formula	symmetry	method	intensity reflection coefficient at 450 nm [%]	intensity reflection coefficient at 550 nm [%]	intensity reflection coefficient at 633 nm [%]	intensity reflection coefficient at 650 nm [%]
ordered W0.4Mo0.6	I4/mmm	r²SCAN	58	56	58	58
Ba2AgIn4Ga3	P-4m2	r²SCAN	60	58	61	62
IrRh2Co	I4/mmm	r²SCAN	74	76	77	77
V6MnFe	P4/mmm	r²SCAN	58	64	59	60